FeInHf2O6 (space group Pca21) | r2SCAN+U | maximum local moment m_max 3.29 μ_B | saturation magnetisation μ_0M_s 0.00 T | lowest energy among non-FM spin configurations, referenced to FM -73 meV per magnetic atom
rhombohedral Sb3Te (space group No. 166), 121Sb Mössbauer spectrum | r2SCAN+rVV10 | average Mössbauer isomer shift (IS) referenced to InSb -3.07 mm/s